First-principles data

r2SCAN+rVV10 with HSE06 band edges predicts that Fm-3m Li2Se(111) on F-43m CdS(111)B, fit 3 has a VBM of Li$_{2}$Se relative to CdS of 0.0640 eV and a CBM of Li$_{2}$Se relative to CdS of 1.63 eV.
r2SCAN+rVV10 with HSE06 band edges gives cubic SiGe(110) on a cubic Ag$_{2}$O(110) substrate a VBM of SiGe relative to Ag$_{2}$O of 0.78 eV and a CBM of SiGe relative to Ag$_{2}$O of 0.76 eV.